First-principles data

orthorhombic NaSbTe2 in Fdd2 by PET-OMat-S (machine-learned potential) (remark: doubtful: the cells may differ in a second way, such as a distortion that only some of them made, so their differences needn't come from the stated change) => energy relative to the C2/c order 5.679 meV/atom
tetragonal Cu3Pt4Si in I4/mmm by r²SCAN => reflectance (450 nm) 55 %, reflectance (550 nm) 55 %, reflectance (633 nm) 60 %, reflectance (650 nm) 59 %
MnCoAl2 in I4/mmm, (100) surface by r²SCAN => surface energy 1.94 J/m²
Fr2KCu2Cl6 in C2/m by r²SCAN => Curie temperature 16 K, mean field temperature 35 K, Curie Weiss temperature 35 K, magnon bandwidth 70 meV
monoclinic Mo4Nb5V2 in C2/m by r²SCAN => elastic constant (C44) 42.5 GPa, elastic constant (C55) 47.9 GPa, elastic constant (C66) 31.2 GPa, elastic constant (C15) -26.0 GPa, elastic constant (C25) -3.7 GPa, elastic constant (C35) 12.2 GPa
monoclinic Cu2GeS4Sr in C2 by HSE06 => calculated band gap 2.07 eV [experimental value: Cu2GeS4Sr (trigonal): band gap = 2.8 eV]
monoclinic AsFHg2O4 in C2/c, O self-interstitial by HSE06 => transition level above valence band (+1/0) 0.98 eV, transition level below conduction band (+1/0) 1.23 eV, transition level above valence band (0/-2) 2.02 eV, transition level below conduction band (0/-2) 0.18 eV
high-temperature clinopyroxene CrLiO6Si2 by r2SCAN+U => nearest neighbours (Si–O) 1.60 Å, nearest neighbours (Cr–O) 1.93 Å, nearest neighbours (Li–O) 2.04 Å